DFT results

potassium manganese phosphide K<sub>2</sub>MnP<sub>2</sub> (space group No. 72), (010) face by RPBE (remark: on (010), next to K, Mn and P) -> ΔE‡(N<sub>2</sub>* dissociation, RPBE) 2.49 eV, DFT-RPBE N<sub>2</sub> dissociation barrier starting from the gas-phase molecule 2.43 eV, RPBE energy of the N<sub>2</sub> dissociation transition state relative to the gas-phase molecule and clean surface 2.427 eV